Calculated properties

crystal & symmetry & system & functional & calculated maximum gap around the Fermi energy [eV] & calculated energy separation between the highest filled and lowest empty states [eV] \\
\hline
ordered Cd0.5Hg0.5Se0.25Te0.75 & No. 25 & neutral vacant tellurium site (site 1 of 2), 32-site supercell & HSE06 & 1.257 & 1.257 \\
Bi6MoO12 & No. 148 & - & HSE06 & 2.875 & 2.875 \\